DFT results

formula  symmetry  theory  result
tetragonal GaInZnS4  I-4  r²SCAN  elastic constant (C11) 62.6 GPa; elastic constant (C12) 30.5 GPa; elastic constant (C13) 37.0 GPa; elastic constant (C33) 65.7 GPa; elastic constant (C44) 36.9 GPa; elastic constant (C66) 33.1 GPa
orthorhombic Pd3P  Pnma  r²SCAN  bulk modulus 161 GPa